Computed values

r2SCAN+rVV10 run on amorphous Ge41Te59 (remark: a learned potential made the glass; this method failed its lab check; its conductivities tend to be low) finished: 100 K thermal conductivity by the Allen-Feldman (AF) method = 0.149 W/(m K), 150 K thermal conductivity by the Allen-Feldman (AF) method = 0.155 W/(m K), 200 K thermal conductivity by the Allen-Feldman (AF) method = 0.158 W/(m K), 250 K thermal conductivity by the Allen-Feldman (AF) method = 0.159 W/(m K), 400 K thermal conductivity by the Allen-Feldman (AF) method = 0.160 W/(m K), 500 K thermal conductivity by the Allen-Feldman (AF) method = 0.161 W/(m K)
r2SCAN+rVV10 run on amorphous Si90Al10 oxynitride with 90% N (remark: a learned potential made the glass; this method failed its lab check; its conductivities tend to be low) finished: 600 K thermal conductivity by the Allen-Feldman (AF) method = 1.81 W/(m K)
r2SCAN+rVV10 run on amorphous 70.1SnO2-29.9In2O3 (mol%) (remark: a learned potential made the glass; this method failed its lab check; its conductivities tend to be low) finished: 600 K thermal conductivity by the Allen-Feldman (AF) method = 0.914 W/(m K)
r2SCAN+rVV10 run on amorphous 66.7SiO2-21.3Y2O3-12Al2O3 (mol%) (remark: a learned potential made the glass; this method failed its lab check; its conductivities tend to be low) finished: 600 K thermal conductivity by the Allen-Feldman (AF) method = 0.938 W/(m K)
r2SCAN+rVV10 run on amorphous 38SiO2-28BaO-22PbO-12TeO2 (mol%) (remark: a learned potential made the glass; this method failed its lab check; its conductivities tend to be low) finished: 100 K thermal conductivity by the Allen-Feldman (AF) method = 0.249 W/(m K), 150 K thermal conductivity by the Allen-Feldman (AF) method = 0.300 W/(m K), 200 K thermal conductivity by the Allen-Feldman (AF) method = 0.333 W/(m K), 250 K thermal conductivity by the Allen-Feldman (AF) method = 0.356 W/(m K), 400 K thermal conductivity by the Allen-Feldman (AF) method = 0.394 W/(m K), 500 K thermal conductivity by the Allen-Feldman (AF) method = 0.408 W/(m K)
r2SCAN+rVV10 run on amorphous 78.8SnO2-17.6Ga2O3-3.6In2O3 (mol%) (remark: a learned potential made the glass; this method failed its lab check; its conductivities tend to be low) finished: 600 K thermal conductivity by the Allen-Feldman (AF) method = 0.995 W/(m K)
r2SCAN+rVV10 run on amorphous 85HfO2-15BaO (mol%) (remark: a learned potential made the glass; this method failed its lab check; its conductivities tend to be low) finished: 100 K thermal conductivity by the Allen-Feldman (AF) method = 0.368 W/(m K), 150 K thermal conductivity by the Allen-Feldman (AF) method = 0.494 W/(m K), 200 K thermal conductivity by the Allen-Feldman (AF) method = 0.591 W/(m K), 250 K thermal conductivity by the Allen-Feldman (AF) method = 0.660 W/(m K), 400 K thermal conductivity by the Allen-Feldman (AF) method = 0.772 W/(m K), 500 K thermal conductivity by the Allen-Feldman (AF) method = 0.806 W/(m K)
r2SCAN+rVV10 run on amorphous 82TiO2-18BaO (mol%) (remark: a learned potential made the glass; this method failed its lab check; its conductivities tend to be low) finished: 100 K thermal conductivity by the Allen-Feldman (AF) method = 0.431 W/(m K), 150 K thermal conductivity by the Allen-Feldman (AF) method = 0.616 W/(m K), 200 K thermal conductivity by the Allen-Feldman (AF) method = 0.752 W/(m K), 250 K thermal conductivity by the Allen-Feldman (AF) method = 0.850 W/(m K), 400 K thermal conductivity by the Allen-Feldman (AF) method = 1.01 W/(m K), 500 K thermal conductivity by the Allen-Feldman (AF) method = 1.06 W/(m K)
r2SCAN+rVV10 run on amorphous Ta71Hf17Zr12 oxide (remark: a learned potential made the glass; this method failed its lab check; its conductivities tend to be low) finished: 600 K thermal conductivity by the Allen-Feldman (AF) method = 0.853 W/(m K)
r2SCAN+rVV10 run on amorphous Ge47S32Se21 (remark: a learned potential made the glass; this method failed its lab check; its conductivities tend to be low) finished: 100 K thermal conductivity by the Allen-Feldman (AF) method = 0.181 W/(m K), 150 K thermal conductivity by the Allen-Feldman (AF) method = 0.198 W/(m K), 200 K thermal conductivity by the Allen-Feldman (AF) method = 0.206 W/(m K), 250 K thermal conductivity by the Allen-Feldman (AF) method = 0.211 W/(m K), 400 K thermal conductivity by the Allen-Feldman (AF) method = 0.216 W/(m K), 500 K thermal conductivity by the Allen-Feldman (AF) method = 0.217 W/(m K)
r2SCAN+rVV10 run on amorphous C61B24N15 at 3.048 g/cm³ (remark: a learned potential made the glass; the glass is under strong stress; this method failed its lab check; its conductivities tend to be low) finished: 600 K thermal conductivity by the Allen-Feldman (AF) method = 3.23 W/(m K)